Crystal, Symmetry, Case, Functional, Remark, Result
O6 Ti2 Zr1, Cm, "(010) facet, O6 Ti2 Zr1 termination above O6 Ti2 Zr1, from the bulk band edges", r²SCAN, -, surface ionisation energy 7.09 eV
Cd7ZnTe8, F-43m, "(210) surface, ending in 2 Te (out of 3 Te) over Cd3Zn, from the bulk band edges", HSE, -, surface ionisation energy 6.10 eV
Al1 B6 Bi1 O18 Sr6, R-3, (3-2-12) facet, r²SCAN, -, surface ionisation energy 5.27 eV
CuZnV2O7, C2, "(001) surface, ending in Cu over O, from the bulk band edges", r²SCAN, -, surface ionisation energy 7.08 eV
Ba3NiRu2O9, P63/mmc, "(10-11) surface, ending in half a plane of Ni over Ba2O6, from the bulk band edges", r2SCAN+U, -, surface ionisation energy 4.60 eV
Ga2 Ge1 N4 Zn1, I-42m, "(101) facet, half a layer of Zn termination above N, from the bulk band edges", HSE, -, surface ionisation energy 6.45 eV
Al2 F9 Fe1, P-3m1, "(0001) facet, half a layer of F termination above Al, from the bulk band edges", HSE, -, surface ionisation energy 13.03 eV
Cd3 Hg1 S5 Zn1, R3m, "(11-20) facet, 4.1 Å thin film", r2SCAN+D3(BJ)-ATM, -, surface ionisation energy 6.12 eV
C40 chromium disilicide, -, "(10-11) facet, 2 Si termination above Si, from the bulk band edges", r²SCAN, -, surface ionisation energy 4.85 eV
ilmenite-type ZnMnO3, -, "(10-17) facet, O termination above ZnO and Mn, from the bulk band edges", r2SCAN+U, -, surface ionisation energy 7.16 eV
copper sulfate (CuSO4), -, "O-site N (1-fold site) in a sheet, 1 out of 16", HSE, not the ground state; doubtful, ionisation energy 8.94 eV
Cd2ZnS3, Imm2, (100) surface, r²SCAN, -, surface ionisation energy 6.25 eV
Cd3 Se1 Te2, Cc, "(010) facet, Cd2TeSe termination above Cd, from the bulk band edges", r2SCAN+rVV10, -, surface ionisation energy 5.63 eV